Simulation summary

BiSe2 in No. 12, Sb incorporated on the Se sublattice (Sb(Se)), 4i site at (0.39, 0, 0.93), under the growth conditions most favorable for the defect by r2SCAN+rVV10 with HSE06 band edges (remark: further charges may be stable) => formation energy with Fermi level in mid gap 1.63 eV
As4CdIn4Se in No. 160, Cr incorporated on the In sublattice (Cr(In)), lattice site 3a (0 0 0.4), growth environment most favourable for its incorporation by r2SCAN+rVV10 with HSE06 band edges => formation energy with Fermi level in mid gap 1.40 eV
chalcopyrite BCuSe2 in No. 122, B-on-Se antisite defect (B(Se)), growth conditions most conducive to defect formation by r2SCAN with HSE06 band edges (remark: further charges may be stable) => formation energy with Fermi level in mid gap 1.98 eV
F6InY in No. 225, F-site vacancy (V(F)), growth conditions most conducive to defect formation by r2SCAN with HSE06 band edges => formation energy with Fermi level in mid gap 0.26 eV
ordered Ga0.5Al1.5O3 in No. 148, Al-on-Ga antisite defect (Al(Ga)), growth conditions most conducive to defect formation by r2SCAN with HSE06 band edges (remark: Its formation energy is below zero at every Fermi level, so either the crystal takes up this defect in bulk, or a competing phase that would limit it isn't listed) => formation energy with Fermi level in mid gap -0.18 eV
BGeLiO4 in No. 82, B-site vacancy (V(B)), growth conditions most conducive to defect formation by r2SCAN with HSE06 band edges (remark: further charges may be stable) => formation energy with Fermi level in mid gap 4.72 eV
stannite CuInSe4Zn2, Zn-site vacancy (V(Zn)), growth conditions most conducive to defect formation by r2SCAN with HSE06 band edges (remark: further charges may be stable) => formation energy with Fermi level in mid gap 0.91 eV
YBi(PO4)2 in I-4m2, Bi on Y's site, in the growth that favours it most by r2SCAN with HSE06 band edges (remark: further charges may be stable) => formation energy with Fermi level in mid gap 0.08 eV
ordered InAs0.5P0.5 in No. 122, interstitial H (H(i)), growth conditions most conducive to defect formation by r2SCAN+rVV10 with HSE06 band edges => formation energy with Fermi level in mid gap 1.44 eV
LiN3Si2 in No. 36, interstitial H (H(i)), growth conditions most conducive to defect formation by r2SCAN with HSE06 band edges => formation energy with Fermi level in mid gap 1.89 eV
ordered Sb2Se0.75S2.25 in No. 2, S-site vacancy (V(S)), 2i site at (0.48, 0.81, 0.21), under the growth conditions most favorable for the defect by r2SCAN+rVV10 with HSE06 band edges (remark: further charges may be stable) => formation energy with Fermi level in mid gap 0.80 eV
ordered Hf0.75Zr0.25S2 in No. 166, Hf-site vacancy (V(Hf)), growth conditions most conducive to defect formation by r2SCAN+rVV10 with HSE06 band edges => formation energy with Fermi level in mid gap 3.63 eV
Hf7ZrO16 in P1, interstitial H, in the growth that favours it most by r2SCAN with HSE06 band edges => formation energy with Fermi level in mid gap 1.17 eV
Ba2BiMgSb in No. 36, Bi-site vacancy (V(Bi)), growth conditions most conducive to defect formation by r2SCAN+rVV10 with HSE06 band edges => formation energy with Fermi level in mid gap 1.02 eV
CuGa3As2Se2 in P-4m2, Tb on Cu's site, in the growth that favours it most by r2SCAN with HSE06 band edges (remark: further charges may be stable) => formation energy with Fermi level in mid gap 2.22 eV
GeO4Sr2 in No. 70, C incorporated on the O sublattice (C(O)), growth conditions most conducive to defect formation by r2SCAN with HSE06 band edges (remark: further charges may be stable) => formation energy with Fermi level in mid gap 4.24 eV
BeP2Sn in No. 122, Sn-on-P antisite defect (Sn(P)), growth conditions most conducive to defect formation by r2SCAN with HSE06 band edges => formation energy with Fermi level in mid gap 1.73 eV
LiMoO4Rb in No. 9, O-site vacancy (V(O)), lattice site 4a (0.12 0.06 0.78), growth environment most favourable for its incorporation by r2SCAN with HSE06 band edges => formation energy with Fermi level in mid gap 1.87 eV
3R-MoSeS in R3m, F on S's site, in the growth that favours it most by r2SCAN+rVV10 with HSE06 band edges => formation energy with Fermi level in mid gap 1.42 eV
Nd10S19 in No. 86, Br incorporated on the S sublattice (Br(S)), lattice site 2a (0.25 0.25 0.25), growth environment most favourable for its incorporation by r2SCAN with HSE06 band edges => formation energy with Fermi level in mid gap 0.28 eV
Sr2RhTaO6 in I4/m, interstitial O, in the growth that favours it most by r2SCAN with HSE06 band edges (remark: further charges may be stable) => formation energy with Fermi level in mid gap 2.73 eV
BiInS3 in No. 62, S interstitial (S(i)), growth conditions most conducive to defect formation by r2SCAN+rVV10 with HSE06 band edges (remark: further charges may be stable) => formation energy with Fermi level in mid gap 1.11 eV
Cu3STe3V in No. 160, Si incorporated on the vanadium sublattice (Si(V)), growth conditions most conducive to defect formation by r2SCAN with HSE06 band edges => formation energy with Fermi level in mid gap 0.94 eV
calcite-type BInO3, In-site vacancy (V(In)), growth conditions most conducive to defect formation by r2SCAN with HSE06 band edges (remark: further charges may be stable) => formation energy with Fermi level in mid gap 5.32 eV